Calculated properties

Crystal & Symmetry & Functional & Result \\
\hline
Bi$_{8}$Ge$_{3}$O$_{18}$ & No. 1 & r²SCAN & cell volume V (Z = 2) 875.2 Å³; volume per atom 15.09 Å³ \\
SnW$_{3}$Se$_{5}$Te$_{3}$ & No. 156 & rVV10 & cell volume V 301.7 Å³; number of atoms in the cell 12 \\
PdNi6Co3Sn2 & P-3m1 & SevenNet-l3i5 (machine-learned potential) & conventional cell volume (12 atoms) 152.4 Å³ \\
Hf$_{3}$Nb$_{4}$N$_{7}$ & No. 12 & r2SCAN+SOC & volume of the conventional unit cell (28 atoms) 314.6 Å³ \\
ordered In$_{0.5}$Al$_{0.5}$P$_{0.5}$As$_{0.5}$ & No. 160 & PET-OMAD-S (machine-learned potential) & cell volume V (hexagonal axes) 288.9 Å³; number of atoms in the cell 12 \\
cubic BaZrO3 & Pm-3m & optB88-vdW & unit cell volume 74.95 Å³; number of formula units Z 1 \\
LaZn3Si & Fmm2 & r2SCAN+SOC & unit cell volume 374.7 Å³; number of atoms in the cell 20 \\
PbHfO3 & I4/mcm & PET-OMAD-S (machine-learned potential) & volume of the unit cell 273.6 Å³; number of formula units Z 4 \\
CuScO$_{2}$ & No. 187 & SevenNet-0 (machine-learned potential) & volume of the unit cell 50.94 Å³; number of atoms in the cell 4 \\
Hf$_{2}$TiC$_{2}$ & No. 12 & r²SCAN & volume of the unit cell (Z = 4) 280.3 Å³; volume per atom 14.02 Å³ \\
Cs$_{2}$TlBiSb$_{2}$ & No. 31 & r2SCAN+rVV10 & volume of the unit cell 478.3 Å³; number of atoms in the cell 12 \\
V2CP MAX phase & P63/mmc & GGA-PBEsol & unit cell volume 86.22 Å³; number of atoms in the cell 8 \\